DFT results

With r²SCAN, we obtain for Pd3Cu3In2 [Pmmm] a worst-axis ρ0λ of 16.5 ×10⁻¹⁶ Ω m².